r2SCAN meta-GGA predicts that Ta₂FeSi₂ [#12] has an elastic constant (C11) of 380 GPa, an elastic constant (C12) of 172 GPa, an elastic constant (C13) of 103 GPa, an elastic constant (C22) of 317 GPa, an elastic constant (C23) of 131 GPa and an elastic constant (C33) of 409 GPa. r2SCAN meta-GGA predicts that CoRhAs [#62] has an elastic constant (C44) of 71.4 GPa, an elastic constant (C55) of 47.3 GPa and an elastic constant (C66) of 82.3 GPa.